Computed values

compound  space group  case  theory  enthalpy of formation [eV per atom]
BaPbTi2S6 (barium lead titanium sulfide)  P4/mmm  m/n superlattice, m = 1, n = 1  DFT (r2SCAN)  -1.44